Computed values

Hg₃(PO₄)Cl (P2₁3) was studied in DFT-r2SCAN, where its cell volume equals 581.8 Å³ and its number of atoms in the cell equals 36. Within DFT-r2SCAN, PaAl₄ (Cmcm) is found to have a volume of the conventional unit cell (Z = 4) of 382.8 Å³ and a volume per atom of 19.14 Å³. Within DFT-r2SCAN, Ba₃MgNb₂O₉ (P-3m1) is found to have a cell volume (15 atoms) of 205.7 Å³ and a volume per atom of 13.71 Å³. Within DFT-HSE06, Y₄InGaN₆ (P2/m) is found to have a unit cell volume of 159.4 Å³ and a number of atoms in the cell of 12.